First-principles data

Compound, Symmetry, experimental value, Functional, Result
NaLiGa3, Cmcm, -, DFT-r2SCAN, formation energy relative to the convex hull 47 meV/atom; cohesion energy 2.48 eV per atom; density of states at the Fermi level 0.20 per eV per atom; unenhanced Sommerfeld coefficient γ 2.35 mJ/(mol K²); theoretical density 4.35 g/cm3
tetragonal CeGdOs2P2O2, "P4mm, no. 99", -, DFT-r2SCAN, formation energy relative to the convex hull 0.0 meV/atom; cohesion energy 6.64 eV per atom; density of states at the Fermi level 0.58 per eV per atom; unenhanced Sommerfeld coefficient γ 10.88 mJ/(mol K²); theoretical density 9.88 g/cm3; formation energy per atom including spin-orbit coupling -2.034 eV per atom
tetragonal K2AcRu2O7, "I4/mmm, no. 139", -, DFT-r2SCAN, formation energy relative to the convex hull 0.0 meV/atom; cohesion energy 5.09 eV per atom; density of states at the Fermi level 0.11 per eV per atom; unenhanced Sommerfeld coefficient γ 3.2 mJ/(mol K²); theoretical density 6.14 g/cm3; formation energy per atom including spin-orbit coupling -1.949 eV per atom
orthorhombic Sr2Pd2Au, "Immm, no. 71", -, DFT-r2SCAN, formation energy relative to the convex hull 14 meV/atom; cohesion energy 3.75 eV per atom; density of states at the Fermi level 0.29 per eV per atom; unenhanced Sommerfeld coefficient γ 3.45 mJ/(mol K²); theoretical density 8.07 g/cm3; formation energy per atom including spin-orbit coupling -0.708 eV per atom
tetragonal CaTi2Rh2, "I4/mmm, no. 139", -, DFT-r2SCAN, formation energy relative to the convex hull 45 meV/atom; cohesion energy 5.07 eV per atom; density of states at the Fermi level 0.86 per eV per atom; unenhanced Sommerfeld coefficient γ 10.10 mJ/(mol K²); theoretical density 5.88 g/cm3
rhombohedral Ba2Sr3Al9, "R-3m, no. 166", -, DFT-r2SCAN, formation energy relative to the convex hull 19 meV/atom; cohesion energy 3.27 eV per atom; density of states at the Fermi level 0.51 per eV per atom; unenhanced Sommerfeld coefficient γ 16.8 mJ/(mol K²); theoretical density 3.51 g/cm3
orthorhombic YAg6In6, "Immm, no. 71", -, DFT-r2SCAN, formation energy relative to the convex hull 1 meV/atom; cohesion energy 2.95 eV per atom; density of states at the Fermi level 0.29 per eV per atom; unenhanced Sommerfeld coefficient γ 9.0 mJ/(mol K²); theoretical density 8.75 g/cm3
tetragonal MgZrSb, "P4/nmm, no. 129", -, DFT-r2SCAN, formation energy relative to the convex hull 0.0 meV/atom; cohesion energy 3.95 eV per atom; density of states at the Fermi level 0.24 per eV per atom; unenhanced Sommerfeld coefficient γ 1.68 mJ/(mol K²); theoretical density 5.64 g/cm3; formation energy per atom including spin-orbit coupling -0.638 eV per atom
trigonal YbAl2Si2O8, "P-3c1, no. 165", -, DFT-r2SCAN, formation energy relative to the convex hull 5 meV/atom; cohesion energy 6.38 eV per atom; density of states at the Fermi level 0.14 per eV per atom; unenhanced Sommerfeld coefficient γ 4.4 mJ/(mol K²); theoretical density 4.04 g/cm3; formation energy per atom including spin-orbit coupling -3.195 eV per atom
orthorhombic La2SnSe, "Cmcm, no. 63", -, r2SCAN+rVV10, formation energy relative to the convex hull 35 meV/atom; cohesion energy 5.24 eV per atom; density of states at the Fermi level 0.59 per eV per atom; unenhanced Sommerfeld coefficient γ 5.52 mJ/(mol K²); theoretical density 6.54 g/cm3; formation energy per atom including spin-orbit coupling -1.587 eV per atom
orthorhombic HfTi4In, "Cmmm, no. 65", -, DFT-r2SCAN, formation energy relative to the convex hull 45 meV/atom; cohesion energy 4.67 eV per atom; density of states at the Fermi level 0.91 per eV per atom; unenhanced Sommerfeld coefficient γ 12.90 mJ/(mol K²); theoretical density 7.14 g/cm3; formation energy per atom including spin-orbit coupling -0.093 eV per atom
PtZn6Ga12, R-3, -, DFT-r2SCAN, formation energy relative to the convex hull 85 meV/atom; cohesion energy 2.58 eV per atom; density of states at the Fermi level 0.33 per eV per atom; unenhanced Sommerfeld coefficient γ 15.0 mJ/(mol K²); theoretical density 7.15 g/cm3; formation energy per atom including spin-orbit coupling -0.016 eV per atom
tetragonal BaAuIn2Al, "I4mm, no. 107", -, DFT-r2SCAN, formation energy relative to the convex hull 45 meV/atom; cohesion energy 3.34 eV per atom; density of states at the Fermi level 0.42 per eV per atom; unenhanced Sommerfeld coefficient γ 5.00 mJ/(mol K²); theoretical density 7.53 g/cm3; formation energy per atom including spin-orbit coupling -0.582 eV per atom
orthorhombic Y3Ru3Ga8, "Immm, no. 71", -, DFT-r2SCAN, formation energy relative to the convex hull 47 meV/atom; cohesion energy 4.45 eV per atom; density of states at the Fermi level 0.43 per eV per atom; unenhanced Sommerfeld coefficient γ 14.1 mJ/(mol K²); theoretical density 7.43 g/cm3
orthorhombic Sc2ZrNiIr2Al3, "Amm2, no. 38", -, DFT-r2SCAN, formation energy relative to the convex hull 60 meV/atom; cohesion energy 5.71 eV per atom; density of states at the Fermi level 0.68 per eV per atom; unenhanced Sommerfeld coefficient γ 14.31 mJ/(mol K²); theoretical density 7.84 g/cm3; formation energy per atom including spin-orbit coupling -0.882 eV per atom
cubic Zr6Cu16Al7, "Fm-3m, no. 225", -, DFT-r2SCAN, formation energy relative to the convex hull 0.0 meV/atom; cohesion energy 4.58 eV per atom; density of states at the Fermi level 0.39 per eV per atom; unenhanced Sommerfeld coefficient γ 26.4 mJ/(mol K²); theoretical density 6.97 g/cm3
orthorhombic Mg5ZnAl2, "Cmcm, no. 63", -, DFT-r2SCAN, formation energy relative to the convex hull 67 meV/atom; cohesion energy 2.13 eV per atom; density of states at the Fermi level 0.39 per eV per atom; unenhanced Sommerfeld coefficient γ 7.44 mJ/(mol K²); theoretical density 2.52 g/cm3
monoclinic Rh2CuAl8, "C2/m, no. 12", -, DFT-r2SCAN, formation energy relative to the convex hull 87 meV/atom; cohesion energy 4.44 eV per atom; density of states at the Fermi level 0.26 per eV per atom; unenhanced Sommerfeld coefficient γ 6.7 mJ/(mol K²); theoretical density 4.91 g/cm3
HfNiPdPt, Pmmm, -, DFT-r2SCAN, formation energy relative to the convex hull 28 meV/atom; cohesion energy 6.04 eV per atom; density of states at the Fermi level 0.11 per eV per atom; unenhanced Sommerfeld coefficient γ 1.08 mJ/(mol K²); theoretical density 15 g/cm3; formation energy per atom including spin-orbit coupling -0.833 eV per atom
monoclinic Ca8Pd2Au, "Cm, no. 8", -, DFT-r2SCAN, formation energy relative to the convex hull 75 meV/atom; cohesion energy 2.99 eV per atom; density of states at the Fermi level 0.63 per eV per atom; unenhanced Sommerfeld coefficient γ 16.3 mJ/(mol K²); theoretical density 3.50 g/cm3; formation energy per atom including spin-orbit coupling -0.417 eV per atom
hexagonal NiS, "P6_3/m, no. 176", "NiS (NiAs type, P63/mmc): Sommerfeld coefficient 6 mJ/(mol K²) (approximate, metallic high-temperature or high-pressure phase); NiS (millerite, R3m): cohesive energy 4.12 eV per atom; NiS (γ, R3m): density 5.34 g/cm³ (powder, 303 K, printed as relative density)", DFT-r2SCAN, formation energy relative to the convex hull 54 meV/atom; cohesion energy 4.24 eV per atom; density of states at the Fermi level 0.49 per eV per atom; unenhanced Sommerfeld coefficient γ 2.32 mJ/(mol K²); theoretical density 4.14 g/cm3
La2NiIrGa, P4/nmm, -, DFT-r2SCAN, formation energy relative to the convex hull 51 meV/atom; cohesion energy 5.13 eV per atom; density of states at the Fermi level 0.69 per eV per atom; unenhanced Sommerfeld coefficient γ 8.10 mJ/(mol K²); theoretical density 8.42 g/cm3; formation energy per atom including spin-orbit coupling -0.614 eV per atom
orthorhombic Hf5Zr3N2, "Ibam, no. 72", -, DFT-r2SCAN, formation energy relative to the convex hull 117 meV/atom; cohesion energy 6.57 eV per atom; density of states at the Fermi level 0.83 per eV per atom; unenhanced Sommerfeld coefficient γ 19.6 mJ/(mol K²); theoretical density 10.68 g/cm3; formation energy per atom including spin-orbit coupling -0.729 eV per atom
orthorhombic Ba3RuN3, "Cmcm, no. 63", -, DFT-r2SCAN, formation energy relative to the convex hull 45 meV/atom; cohesion energy 4.46 eV per atom; density of states at the Fermi level 0.18 per eV per atom; unenhanced Sommerfeld coefficient γ 3.01 mJ/(mol K²); theoretical density 6.18 g/cm3